According to r²SCAN, Al$_4$PtZn$_2$ [Cmcm] has a cell volume (28 atoms) of 434.6 Å³.